PBEsol gives fluorite-type platinum dialuminide a unit cell volume of 205.0 Å³, a number of formula units Z of 4 and a volume per atom of 17.08 Å³.
PET-OMAD-S (machine-learned potential) gives PtIrCaSi2 [P4/nmm, no. 129] a unit cell volume of 167.3 Å³ and a number of formula units Z of 2.
PBEsol gives AlBaBr6 [Fm-3m, no. 225] a unit-cell volume (Z = 4) of 1418 Å³.
LDA gives AgTi [P4/nmm, no. 129] a volume of the unit cell of 63.50 Å³, a number of atoms in the cell of 4 and a volume per atom of 15.87 Å³.